Simulation summary

crystal; symmetry; case; functional; remark; result
ScMnIr4; F-43m; on the lattice of ScMnNi4; rMS-RPBEl; -; magnetic moment per atom 0.71 μ_B/atom
Au13Ge2; P-1; -; r2SCAN; -; "mean Bader charge on gold atoms -0.10 e; mean Bader charge on germanium atoms 0.62 e"
Sc2NiCu; P4/mmm; -; r2SCAN; -; cell volume per atom 16.2 Å^3/atom
La2OSe2; Pnma; at 600 K; r²SCAN+rVV10; -; "3rd-order/2nd-order force ratio in percent for thermal displacements with classical statistics 23; percentage contribution of four-phonon processes to the scattering of heat-carrying phonons 11; percentage of lattice thermal conductivity from wave-like tunnelling 17"
KNaReCl6; P-31c; -; r²SCAN+rVV10; -; "principal EFG component Vzz at the K site -0.29 ×10²¹ V/m²; EFG asymmetry parameter η at the K site 0.01; magnitude of the K quadrupole coupling constant 0.423 MHz; highest zero-field quadrupole resonance frequency of the K nuclei 0.211 MHz; principal EFG component Vzz at the Na site 0.39 ×10²¹ V/m²; EFG asymmetry parameter η at the Na site 0.01"
Ba2Nd2Cu2Ti2O11; P4/mmm; -; r2SCAN; -; "electron DOS effective mass 2.1 mₑ; effective density of states in the conduction band at 300 K 7.6e+19 per cm³; energy separation to the next conduction band of the same spin 0.00 eV; effective mass of holes 0.59 mₑ; valence-band density-of-states effective mass 2.7 mₑ; valence band effective density of states Nv at 300 K 1.1e+20 per cm³"
Nb5VPt2; P-4m2; -; r2SCAN; -; "Fermi-level density of states g(EF) in the presence of SOC 1.02 per eV per atom; cohesion energy calculated with SO coupling 6.29 eV per atom"
Ta4Nb5; P-3m1; -; PET-MAD-S 1.6 (machine-learned potential); -; cell volume per atom 18.2 Å^3/atom
Ba2NdUO6; C2/m; -; HSE06; 4f levels left out; theoretical bandgap energy 3.90 eV
LuAgO; P4/nmm; -; r2SCAN; -; lowest q = 0 optical phonon frequency ν_opt (minus sign if imaginary) 40.09 cm^-1
SrGaBi2; P4/nmm; -; r²SCAN+rVV10; -; "absorption cross section per unit volume of a small sphere in water from 400 to 700 nm 11 μm²/μm³; absorption cross section per unit volume of a small sphere in water from 700 to 1350 nm 6.5 μm²/μm³"
Nb3Zn3N; Fd-3m; -; r2SCAN; -; "elastic modulus c11 319 GPa; elastic modulus c12 118 GPa; elastic modulus c44 116 GPa"
Ba4Pt3Ge; Pmm2; -; r2SCAN; -; "principal EFG component Vzz at the Ge site 1.96 ×10²¹ V/m²; magnitude of the Ge quadrupole coupling constant 9.27 MHz; highest zero-field quadrupole resonance frequency of the Ge nuclei 1.51 MHz"
MgAlO(PO4); P21/c; -; r2SCAN; -; "shortest P–O bond length 1.53 Å; shortest Al–O bond length 1.73 Å; shortest Mg–O bond length 2.01 Å"
HgGeAsBr; P3m1; -; r²SCAN+rVV10; -; "DOS-weighted average of E − E_VBM over occupied As 4s states -10.02 eV; As 4p orbital occupancy per atom 3.3; DOS-weighted average of E − E_VBM over occupied As 4p states -2.50 eV; Br 4p orbital occupancy per atom 5.6; DOS-weighted average of E − E_VBM over occupied Br 4p states -2.67 eV"
HfZr2Zn3; P4/mmm; -; r2SCAN; -; "Fermi-level density of states g(EF) in the presence of SOC 0.17 per eV per atom; cohesion energy calculated with SO coupling 3.90 eV per atom"